Simulation summary

## tetragonal InBP2 (P-4m2, tetragonal)
PBEsol results
cell volume: 70.09 Å³
number of atoms in the cell: 4
volume per atom: 17.52 Å³

## rhombohedral HgSbO2 (R-3m, rhombohedral)
PBE results
remark: doubtful
cell volume (hexagonal axes, 12 atoms): 271.3 Å³

## Ga3Pt2 (P-3m1)
PBEsol results
cell volume (Z = 1): 81.39 Å³

## MgPdF6 (R-3)
r2SCAN results
cell volume (hexagonal axes, Z = 3): 287.8 Å³

## NiSnO3 (R-3)
PBEsol results
cell volume (hexagonal axes, 30 atoms): 330.2 Å³

## Fe2P-type Pt2Ge
PBE0 results
cell volume (9 atoms): 137.7 Å³

## CsLiSO3·2H2O (Cm)
r2SCAN results
cell volume (24 atoms): 304.3 Å³

## TaIr2Al5 (I4/mmm)
MS-PBEl results
cell volume (Z = 2): 238.2 Å³

## NiPd2 (Immm)
r2SCAN results
cell volume: 82.68 Å³
number of formula units Z: 2

## 1T-TiTe2
HSE06 results
cell volume: 87.51 Å³
number of formula units Z: 1
volume per atom: 29.17 Å³

## trigonal Te (P3221, trigonal)
PBEsol results
cell volume: 96.08 Å³
number of atoms in the cell: 3

## tetragonal Co3Cu3Sb2 (P4mm, tetragonal)
PET-OMat-S (machine-learned potential) results
cell volume: 109.1 Å³
number of atoms in the cell: 8
volume per atom: 13.64 Å³

## Y3PtSn3 (C2/m)
r2SCAN results
cell volume: 705.0 Å³
number of formula units Z: 4

## mixed-valence perovskite CsAuCl3
r2SCAN+rVV10 results
cell volume: 582.0 Å³
number of atoms in the cell: 20
volume per atom: 29.10 Å³

## rhombohedral AgCu3O4 (R-3, rhombohedral)
r2SCAN results
cell volume (hexagonal axes): 506.9 Å³
number of formula units Z: 6
volume per atom: 10.56 Å³

## trigonal ordered Cd0.5Zn0.5S (P3m1, trigonal)
LDA results
cell volume (12 atoms): 255.2 Å³
volume per atom: 21.27 Å³

## trigonal Ra3MgTaNbO9 (P3m1, trigonal)
r2SCAN results
cell volume: 214.7 Å³
number of atoms in the cell: 15
volume per atom: 14.31 Å³

## B1 RbCl
PBEsol results
cell volume: 280.2 Å³
number of atoms in the cell: 8

## monoclinic Sc3Al2InN6 (Cm, monoclinic)
r2SCAN results
cell volume: 256.4 Å³
number of formula units Z: 2
volume per atom: 10.68 Å³

## rhombohedral NaAgTe6 (R-3m, rhombohedral)
r2SCAN+rVV10 results
cell volume (hexagonal axes, Z = 3): 715.4 Å³
volume per atom: 29.81 Å³

## rhombohedral InScN2 (R3m, rhombohedral)
PBEsol results
cell volume (hexagonal axes): 178.0 Å³
number of formula units Z: 3
volume per atom: 14.83 Å³

## Cs3TbS3 (C2/m)
r2SCAN results
cell volume (28 atoms): 1151 Å³

## monoclinic SnSi2 (Cm, monoclinic)
PBEsol results
cell volume: 583.7 Å³
number of formula units Z: 8

## tetragonal MoRu2IrAl2 (I4mm, tetragonal)
r2SCAN+SOC results
cell volume (24 atoms): 329.3 Å³
volume per atom: 13.72 Å³